We ran HSE06 on Cs5KBi2 (space group P-6m2, No. 187) and found that its computed band gap is 0.27 eV. We ran r²SCAN on TiMnAs2 (space group P-3m1, No. 164) and found that its mean Ti Bader volume is 10.4 Å^3, its mean Mn Bader volume is 11.5 Å^3 and its mean As Bader volume is 23.9 Å^3. We ran r²SCAN on NaAgF3 (space group P21/c, No. 14) and found that its electron effective mass along a is 1.8 m0 and its m_e* along b is 1.9 m0. When Ta3Nb3Pt2 (space group R32, No. 155) is calculated with r²SCAN (remark: doubtful: the average over energy may be far from the value at the Fermi level itself, and can even change the other way), the near-Fermi-level density of states (DOS, window half-width ≈ 0.2 eV) is 1.101 states/eV per atom. When Ba6PtAu2O (space group P21/c, No. 14) is calculated with r²SCAN, the mean Ba Bader volume is 32.8 Å^3, the mean Pt Bader volume is 39.5 Å^3, the mean Au Bader volume is 48.5 Å^3 and the mean O Bader volume is 18.4 Å^3. When Zn3CdSeS2Te (space group Cm, No. 8) is calculated with HSE06, the density ρ is 4.949 g cm⁻³, the average nearest-neighbour interatomic distance is 2.421 Å, the a-axis length is 15.16 Å, the lattice parameter b is 4.088 Å, the unit-cell edge length c is 7.093 Å and the angle β between the conventional lattice vectors a and c is 117.9 °. When V6NiP (space group P-3, No. 147) is calculated with r²SCAN, the volume per atom is 12.3 A^3/atom. We ran r²SCAN on TiCu5Zn6 (space group Immm, No. 71) and found that its 3d orbital population per Ti atom (occupied states) is 3.3, its occupied Ti 3d band center relative to the Fermi level is -1.73 eV, its 3d orbital population per Cu atom (occupied states) is 9.8, its occupied Cu 3d band center relative to the Fermi level is -3.53 eV, its 3d orbital population per Zn atom (occupied states) is 10 and its occupied Zn 3d band center relative to the Fermi level is -7.78 eV.